trigonal KHgCrF₆ (P3̄1c, #163) by r2SCAN+U -> absolute value of the nuclear quadrupole coupling constant of chromium 0.947 MHz, max. NQR freq. (Cr) 0.474 MHz, principal component of the electric field gradient at the fluorine site -7.37 ×10²¹ V/m², ηQ(F) 0.90
orthorhombic V₃Ir₅ (Amm2, #38) by r2SCAN -> mean Bader charge on vanadium atoms 1.25 e, mean Bader charge on iridium atoms -0.75 e
MgGa2SiN4 (I-42m) by r2SCAN -> constant-volume specific heat capacity at 298 K 0.523 kJ/(kg K)
GeSbTe3 (P21/m), sheet, 1 layer by r2SCAN+rVV10 -> cleavage energy 0.37 J m⁻²
orthorhombic BaZnOSe (Cmcm, #63) by r2SCAN -> phonon free energy Fph(50 K) 32 meV/atom, phonon free energy Fph(100 K) 28 meV/atom, phonon free energy Fph(200 K) 7 meV/atom, phonon free energy Fph(298 K) -24 meV/atom, phonon free energy Fph(600 K) -163 meV/atom, phonon free energy Fph(1000 K) -405 meV/atom
tetragonal ordered CaSe₀.₈Te₀.₂ (I4/m, #87), -1% equibiaxial strain in (001) by r2SCAN (remark: without LO-TO splitting) -> top zone-centre optical mode 229 cm^-1
rhombohedral Al₅B₂P₂As₅ (R3m, #160), +3% equibiaxial strain in (0001) by SCAN -> orientationally averaged effective hole mass (harmonic average) 0.273 m_0
trigonal ordered Cs₁.₅Na₀.₅OsO₄ (P3̄m1, #164) by HSE06 -> max. abs. magnetic moment per Os atom (within atomic spheres) 0.69 μB, max. abs. magnetic moment per O atom (within atomic spheres) 0.18 μB